First-principles data

Within SOGGA, tetragonal TiCo<sub>2</sub> (I4<sub>1</sub>/amd) is found to have a magnetic moment per formula unit of 0.19 μB.
hexagonal Li<sub>4</sub>(O<sub>2</sub>)F<sub>3</sub> (P-6m2) was studied in r²SCAN (remark: the magnetic order is undecided), where its magnetic moment equals 1.00 μB per formula unit.